DFT results

compound & symmetry & method & result \\
\hline
orthorhombic Ti$_5$VCrBi & Amm2 & r2SCAN & unit cell volume 280.0 Å³; number of atoms in the cell 16 \\
monoclinic NaScZn$_4$P$_4$ & P2/m & PET-OMat-S (machine-learned potential) & unit cell volume (10 atoms) 181.4 Å³ \\
tetragonal Be$_{12}$Ta & I4/mmm & SevenNet-0 (machine-learned potential) & volume of the unit cell (26 atoms) 225.1 Å³; volume per atom 8.659 Å³ \\
Ba3CeTh2As6 & C2/m & r2SCAN+rVV10 & cell volume V 752.2 Å³; number of formula units Z 2 \\
HfNi2Cu & I-4m2 & SevenNet-l3i5 (machine-learned potential) & cell volume V (8 atoms) 107.6 Å³ \\
FeNi2 & P2/m & EAM (force field) & volume of the conventional unit cell 62.70 Å³; number of atoms in the cell 6 \\
cubic zirconium dioxide & Fm-3m & MACE-MPA-0 (machine-learned potential) & unit cell volume 137.2 Å³; number of formula units Z 4 \\
SnSi3Ge4 & P-43m & LDA & unit cell volume 179.5 Å³; number of atoms in the cell 8; volume per atom 22.44 Å³ \\
trigonal HgCd$_3$S$_3$Se & P3m1 & WC & volume of the unit cell 207.9 Å³; number of formula units Z 1 \\
tetragonal TmBi$_2$O$_4$Br & P4/mmm & PBEsol & unit cell volume 134.6 Å³; number of formula units Z 1 \\
Sr2Zn2TiN4 & P21/m & r2SCAN & unit cell volume 266.8 Å³; number of formula units Z 2 \\
orthorhombic BiMn$_2$O$_2$(PO$_4$) & Cmc2$_1$ & r2SCAN+U & cell volume 529.2 Å³; number of atoms in the cell 40; volume per atom 13.23 Å³ \\